Computed values

Crystal	Space group	Method	Remark	Result
monoclinic Ni2PtCo3FeMn	P2/m, no. 10	rVV10	another spin order may be lower	total spin moment 11.20 μB per formula unit
CrV2Te2Se4	Pc	r2SCAN+rVV10	-	total spin moment 0.00 μB per formula unit
rhombohedral Ir4SnCeBa8O24	R-3m, no. 166	DFT-r2SCAN	the magnetic order is undecided	net magnetisation 0.00 μB per formula unit
orthorhombic Pd3Fe2Mn2	Imm2, no. 44	DFT-r2SCAN	doubtful: it relaxed to a cell whose proportions differ from the given one's by over 8%; another spin order may be lower	net magnetic moment 14.50 μB per formula unit
orthorhombic GaCuCa	Pnma, no. 62	DFT-r2SCAN	-	net moment per formula unit 0.00 μB
tetragonal Ag3AuNi2	P4/mmm, no. 123	HISS	another spin order may be lower	total magnetic moment per formula unit 2.08 μB
orthorhombic PbS	Cmcm, no. 63	DFT-r2SCAN	-	magnetic moment per formula unit 0.00 μB
orthorhombic Ag2Tl2SiS4	Ibam, no. 72	r2SCAN+rVV10	-	total spin moment 0.00 μB/formula unit